DFT results

## PbTl<sub>2</sub>Se<sub>2</sub>O<sub>8</sub> in No. 166
TM results
harmonic average of the effective mass of holes over crystal directions: 2.821 m_0